First-principles data

Within r2SCAN, Ru2TaHf in Fm-3m is found to have a volume of the unit cell of 259.5 Å³ and a number of formula units Z of 4.
Within PBEsol, CuS in P63/mmc is found to have a volume of the unit cell of 56.79 Å³ and a number of formula units Z of 2.
Within r2SCAN, Ga6Ti18CsC9O6 in P-31m is found to have a volume of the unit cell of 553.6 Å³, a number of atoms in the cell of 40 and a volume per atom of 13.84 Å³.
MoWN2 in Pmma was studied in PBE, where its volume of the unit cell equals 81.14 Å³, its number of formula units Z equals 2 and its volume per atom equals 10.14 Å³.
SnRh5Ge in P4/mmm was studied in r2SCAN, where its volume of the unit cell equals 107.2 Å³, its number of atoms in the cell equals 7 and its volume per atom equals 15.31 Å³.
Within r2SCAN, Al7YN8 in Cm is found to have a volume of the unit cell (32 atoms) of 360.3 Å³.
Ni2CoSi3 in P4/mmm was studied in PBEsol, where its volume of the unit cell (Z = 1) equals 64.64 Å³ and its volume per atom equals 10.77 Å³.
δ3-MoN was studied in PBE, where its volume of the unit cell equals 161.5 Å³, its number of formula units Z equals 8 and its volume per atom equals 10.09 Å³.